Computed values

Sn4Cu (space group Ccce, orthorhombic) by HSE06 -> volume of the unit cell (20 atoms) 479.7 Å³
CuPdMg3 (space group Cmcm, orthorhombic) by PBEsol -> volume of the conventional unit cell (Z = 4) 333.6 Å³
rock-salt InAs (space group Fm-3m) by r2SCAN+rVV10 -> unit cell volume (Z = 4) 181.2 Å³
CrZrAs (space group Pnma, orthorhombic) by PBEsol -> unit cell volume 189.3 Å³, number of formula units Z 4, volume per atom 15.78 Å³
Fe2Se3S (space group P2_1, monoclinic) by r2SCAN+rVV10 -> cell volume V 181.6 Å³, number of formula units Z 2, volume per atom 15.13 Å³
NaO2Cl (space group C2/c) by r2SCAN -> conventional cell volume (Z = 4) 235.6 Å³
ordered Sn0.875Ge0.125O (space group Cm, monoclinic) by rev-vdW-DF2 -> unit-cell volume (32 atoms) 562.4 Å³
GeO2 (space group Cc) by r2SCAN -> unit cell volume 388.1 Å³, number of atoms in the cell 24
VInSr2O6 (space group Fm-3m, cubic) by PBEsol -> cell volume V (40 atoms) 502.9 Å³
VCu3Se4 (space group Pmn2_1, orthorhombic) by r2SCAN -> conventional cell volume (16 atoms) 333.1 Å³
Au4Ta2Nb3Zr (space group Amm2, orthorhombic) by r2SCAN -> cell volume (Z = 2) 361.4 Å³
CsCl-type RbF by r2SCAN+rVV10 -> unit-cell volume 37.42 Å³, number of atoms in the cell 2
SnSi3Ge4 (space group P-43m, cubic) by SOGGA11 -> volume of the conventional unit cell 182.8 Å³, number of formula units Z 1
Ga12BaGe4 (space group Im-3, cubic) by r2SCAN -> unit cell volume 715.7 Å³, number of atoms in the cell 34
Y2MgSiN4 (space group I-42m, tetragonal) by PBEsol -> conventional cell volume 226.9 Å³, number of formula units Z 2
SnFeO2F2 (space group Cmmm, orthorhombic) by r2SCAN+U -> volume of the unit cell (Z = 2) 147.7 Å³
Zn2Co2Ca3P4 (space group P-3m1, trigonal) by PBE -> cell volume (Z = 1) 202.5 Å³
KS6Br (space group P-1) by r2SCAN+rVV10 -> unit cell volume 228.1 Å³, number of formula units Z 1, volume per atom 28.51 Å³
NbBiRa2O6 (space group I4/m, tetragonal) by r2SCAN -> unit cell volume (Z = 2) 326.4 Å³
wurtzite CdSe (space group P63mc) by PBE -> cell volume V 120.3 Å³, number of formula units Z 2, volume per atom 30.08 Å³
V3Te (space group Pm-3n) by r2SCAN -> unit-cell volume (8 atoms) 116.7 Å³
Sc2ZrO (space group Cmmm) by HSE06 -> unit-cell volume (8 atoms) 141.5 Å³
Ga2Au3Dy (space group P6/mmm, hexagonal) by PBEsol -> unit cell volume (Z = 1) 115.0 Å³
Be2CoCrO4 (space group R-3m) by r2SCAN+U -> volume of the unit cell (hexagonal axes, 24 atoms) 212.2 Å³